## Pt2La2O5 [P42/m, #84]
r2SCAN meta-GGA results
average volume of lanthanum atoms by Bader partitioning: 17.4 Å^3
average volume of platinum atoms by Bader partitioning: 17.9 Å^3
average volume of oxygen atoms by Bader partitioning: 11.4 Å^3

## Cu4YbBa2O8 [Cmmm, #65]
r2SCAN meta-GGA results
average volume of barium atoms by Bader partitioning: 22.1 Å^3
average volume of ytterbium atoms by Bader partitioning: 11.8 Å^3
average volume of copper atoms by Bader partitioning: 11.1 Å^3
average volume of oxygen atoms by Bader partitioning: 12.4 Å^3

## InAuSc [P63/mmc, #194]
r2SCAN meta-GGA results
average volume of scandium atoms by Bader partitioning: 11.3 Å^3
average volume of gold atoms by Bader partitioning: 27.3 Å^3
average volume of indium atoms by Bader partitioning: 21.9 Å^3

## In2PdLa8 [Immm, #71]
r2SCAN meta-GGA results
average volume of lanthanum atoms by Bader partitioning: 30.0 Å^3
average volume of palladium atoms by Bader partitioning: 33.4 Å^3
average volume of indium atoms by Bader partitioning: 39.6 Å^3

## Ga4AgNi3La2 [P-4m2, #115]
r2SCAN meta-GGA results
average volume of lanthanum atoms by Bader partitioning: 21.6 Å^3
average volume of nickel atoms by Bader partitioning: 16.8 Å^3
average volume of silver atoms by Bader partitioning: 20.1 Å^3
average volume of gallium atoms by Bader partitioning: 17.2 Å^3

## SrH4S3 [Pmc21, #26]
r2SCAN+rVV10 results
average volume of strontium atoms by Bader partitioning: 19.0 Å^3
average volume of hydrogen atoms by Bader partitioning: 6.1 Å^3
average volume of sulfur atoms by Bader partitioning: 29.8 Å^3

## Sr3CrN3 [P63/m]
r2SCAN meta-GGA results
average volume of strontium atoms by Bader partitioning: 20.1 Å^3
average volume of chromium atoms by Bader partitioning: 14.8 Å^3
average volume of nitrogen atoms by Bader partitioning: 18.3 Å^3

## ZrMn2LiSe6 [P-3m1, #164]
r2SCAN+rVV10 results
average volume of lithium atoms by Bader partitioning: 3.6 Å^3
average volume of manganese atoms by Bader partitioning: 10.8 Å^3
average volume of zirconium atoms by Bader partitioning: 13.0 Å^3
average volume of selenium atoms by Bader partitioning: 29.3 Å^3

## Ir2VTi3 [Pmmm, #47]
r2SCAN meta-GGA results
average volume of titanium atoms by Bader partitioning: 10.0 Å^3
average volume of vanadium atoms by Bader partitioning: 16.0 Å^3
average volume of iridium atoms by Bader partitioning: 21.8 Å^3

## NH4Ni(HCO2)Cl2 [C2/c]
r2SCAN+U+rVV10 results
average volume of nitrogen atoms by Bader partitioning: 15.9 Å^3
average volume of hydrogen atoms by Bader partitioning: 3.3 Å^3
average volume of nickel atoms by Bader partitioning: 9.6 Å^3
average volume of carbon atoms by Bader partitioning: 6.7 Å^3
average volume of oxygen atoms by Bader partitioning: 15.1 Å^3
average volume of chlorine atoms by Bader partitioning: 28.4 Å^3

## GaIn10Mg4 [I4/m, #87]
r2SCAN meta-GGA results
average volume of magnesium atoms by Bader partitioning: 9.0 Å^3
average volume of indium atoms by Bader partitioning: 33.7 Å^3
average volume of gallium atoms by Bader partitioning: 20.6 Å^3

## Os2LiRbO8 [C2/m, #12]
r2SCAN meta-GGA results
average volume of rubidium atoms by Bader partitioning: 26.1 Å^3
average volume of lithium atoms by Bader partitioning: 3.1 Å^3
average volume of osmium atoms by Bader partitioning: 13.5 Å^3
average volume of oxygen atoms by Bader partitioning: 17.4 Å^3

## CuInHfTe3 [P21/m]
r2SCAN+rVV10 results
average volume of copper atoms by Bader partitioning: 15.0 Å^3
average volume of indium atoms by Bader partitioning: 28.8 Å^3
average volume of hafnium atoms by Bader partitioning: 14.8 Å^3
average volume of tellurium atoms by Bader partitioning: 36.6 Å^3

## Ti5NbRh4 [P4/mmm]
r2SCAN meta-GGA results
average volume of titanium atoms by Bader partitioning: 10.1 Å^3
average volume of niobium atoms by Bader partitioning: 20.4 Å^3
average volume of rhodium atoms by Bader partitioning: 20.3 Å^3

## Au3Ca2As [Fmmm, #69]
r2SCAN meta-GGA results
average volume of calcium atoms by Bader partitioning: 13.8 Å^3
average volume of gold atoms by Bader partitioning: 27.4 Å^3
average volume of arsenic atoms by Bader partitioning: 25.6 Å^3

## Ca2Au4GaAl3 [P-4m2]
r2SCAN meta-GGA results
average volume of calcium atoms by Bader partitioning: 14.3 Å^3
average volume of gold atoms by Bader partitioning: 32.0 Å^3
average volume of gallium atoms by Bader partitioning: 16.9 Å^3
average volume of aluminum atoms by Bader partitioning: 9.3 Å^3

## Ag2BaSe2 [Pnma, #62]
r2SCAN+rVV10 results
average volume of silver atoms by Bader partitioning: 20.7 Å^3
average volume of barium atoms by Bader partitioning: 27.3 Å^3
average volume of selenium atoms by Bader partitioning: 29.3 Å^3

## NbTi4C4 [I4/m, #87]
r2SCAN meta-GGA results
average volume of titanium atoms by Bader partitioning: 8.9 Å^3
average volume of niobium atoms by Bader partitioning: 16.3 Å^3
average volume of carbon atoms by Bader partitioning: 12.9 Å^3

## Ag5AsSe4 [P1, #1]
r2SCAN+rVV10 results
average volume of silver atoms by Bader partitioning: 20.0 Å^3
average volume of arsenic atoms by Bader partitioning: 21.4 Å^3
average volume of selenium atoms by Bader partitioning: 25.3 Å^3

## InLa2Ca [P4/mmm, #123]
r2SCAN meta-GGA results
average volume of calcium atoms by Bader partitioning: 17.3 Å^3
average volume of lanthanum atoms by Bader partitioning: 33.4 Å^3
average volume of indium atoms by Bader partitioning: 48.0 Å^3

## Ti3ZrN [Pm-3m, #221]
r2SCAN meta-GGA results
average volume of zirconium atoms by Bader partitioning: 21.9 Å^3
average volume of titanium atoms by Bader partitioning: 14.0 Å^3
average volume of nitrogen atoms by Bader partitioning: 12.3 Å^3

## CeSrRb2Br8 [P2/m, #10]
r2SCAN+rVV10 results
average volume of rubidium atoms by Bader partitioning: 29.1 Å^3
average volume of strontium atoms by Bader partitioning: 20.4 Å^3
average volume of cerium atoms by Bader partitioning: 18.8 Å^3
average volume of bromine atoms by Bader partitioning: 43.9 Å^3

## SnPd4Si3 [Pm, #6]
r2SCAN meta-GGA results
average volume of palladium atoms by Bader partitioning: 17.5 Å^3
average volume of tin atoms by Bader partitioning: 17.6 Å^3
average volume of silicon atoms by Bader partitioning: 13.5 Å^3

## ZnRu2Mo [P4/mmm, #123]
r2SCAN meta-GGA results
average volume of molybdenum atoms by Bader partitioning: 12.9 Å^3
average volume of ruthenium atoms by Bader partitioning: 16.1 Å^3
average volume of zinc atoms by Bader partitioning: 11.0 Å^3

## Sr3Cu3P4O16 [C2/c, #15]
r2SCAN+U results
average volume of strontium atoms by Bader partitioning: 17.2 Å^3
average volume of copper atoms by Bader partitioning: 10.3 Å^3
average volume of phosphorus atoms by Bader partitioning: 2.8 Å^3
average volume of oxygen atoms by Bader partitioning: 15.5 Å^3

## GaMg3Ba4 [P4/mmm, #123]
r2SCAN meta-GGA results
average volume of barium atoms by Bader partitioning: 34.7 Å^3
average volume of magnesium atoms by Bader partitioning: 45.2 Å^3
average volume of gallium atoms by Bader partitioning: 42.1 Å^3

## NiFeY [Imma, #74]
r2SCAN meta-GGA results
average volume of yttrium atoms by Bader partitioning: 14.9 Å^3
average volume of iron atoms by Bader partitioning: 16.1 Å^3
average volume of nickel atoms by Bader partitioning: 17.2 Å^3

## In4SrBa [P-6m2, #187]
r2SCAN meta-GGA results
average volume of barium atoms by Bader partitioning: 28.9 Å^3
average volume of strontium atoms by Bader partitioning: 21.1 Å^3
average volume of indium atoms by Bader partitioning: 34.8 Å^3

## Zr3Sc13 [Amm2, #38]
r2SCAN meta-GGA results
average volume of scandium atoms by Bader partitioning: 19.8 Å^3
average volume of zirconium atoms by Bader partitioning: 43.9 Å^3

## (C6H6O2)(C10H2N4) [P-1, #2]
r2SCAN+rVV10 results
average volume of carbon atoms by Bader partitioning: 9.6 Å^3
average volume of hydrogen atoms by Bader partitioning: 5.0 Å^3
average volume of oxygen atoms by Bader partitioning: 16.2 Å^3
average volume of nitrogen atoms by Bader partitioning: 23.3 Å^3

## RhZrP [Pnma, #62]
r2SCAN meta-GGA results
average volume of zirconium atoms by Bader partitioning: 13.0 Å^3
average volume of rhodium atoms by Bader partitioning: 16.5 Å^3
average volume of phosphorus atoms by Bader partitioning: 16.4 Å^3

## ZnZrGe2 [P4/nmm, #129]
r2SCAN meta-GGA results
average volume of zirconium atoms by Bader partitioning: 14.5 Å^3
average volume of zinc atoms by Bader partitioning: 14.0 Å^3
average volume of germanium atoms by Bader partitioning: 20.2 Å^3